Calculated properties

1. WZn3N4 (I-42m, tetragonal): derived from a calculation of effective masses (r2SCAN on LDA's structure, without spin-orbit coupling) ratio of the heavier carrier's mean mass to the lighter one's 1.64